{"formula": "Zr5Mo2", "sg": "I4/mmm", "xc": "PET-OMAD-S (machine-learned potential)", "lowest Γ-point phonon frequency excluding acoustic modes (imaginary reported as negative) [1/cm]": 42.27}